Calculated properties

isotropic Eliashberg theory in r2SCAN predicts that Ti3TcZn (I4mm) (spin-orbit: if heavy) has a superconducting critical temperature Tc from the isotropic Eliashberg equations of 1.9 K.